Crystal, Theory, Grain boundary segregation free energy [eV], ΔE_seg (deepest site) [eV], Lattice volume expansion per solute atom [Å3]
F in Cu at 650 K, r2SCAN meta-GGA, -0.923, -1.23, 0.606
Cl solute in Cu at 700 K, r2SCAN meta-GGA, -1.06, -1.34, 8.57